First-principles data

Calculations on B3Ba4KN6 (Im-3m, cubic) with AFQMC on the volume (with the RPA's size correction) yield a V0 (AFQMC) of 18.46 Å^3/atom, a relative AFQMC correction to the equilibrium volume of -0.9 % and a bulk modulus from auxiliary-field quantum Monte Carlo of 67 GPa.